Simulation summary

MnFeNi8 in P4/m was studied in DFT (r2SCAN), where its magnetic moment equals 12.32 μB/formula unit. Within DFT (r2SCAN), Bi₃Al₅O₁₂ in Ia3̄d is found to have a magnetic moment of 0.00 μB/formula unit. CaNb2O6 in P-31m was studied in DFT (r2SCAN), where its magnetic moment equals 0.00 μB/formula unit. Within r2SCAN+rVV10, TlLuS₂ in R3̄m is found to have a magnetic moment of 0.00 μB/formula unit. SnP₂S₇ in C2 was studied in HSE06+D3, where its magnetic moment equals 0.00 μB/formula unit. Within r2SCAN0, TlMgScF₆ in F4̄3m is found to have a magnetic moment of 0.00 μB/formula unit. Within DFT (PBEsol), CrS in P6₃/mmc is found to have a magnetic moment of 0.00 μB/formula unit. MgNi₂TaO₆ in R3 was studied in hybrid DFT (HSE06) (remark: another spin order may be lower), where its magnetic moment equals 3.0 μB/formula unit. Ni₅PdSb₂ in I4̄m2 was studied in DFT (r2SCAN), where its magnetic moment equals 0.03 μB/formula unit. UCo₂ in Fd3̄m was studied in DFT (r2SCAN), where its magnetic moment equals 0.82 μB/formula unit. MnZnGa in P4/nmm was studied in DFT (r2SCAN), where its magnetic moment equals 0.00 μB/formula unit. Mn₂NiGe₂ in Pnma was studied in DFT (r2SCAN), where its magnetic moment equals 0.00 μB/formula unit.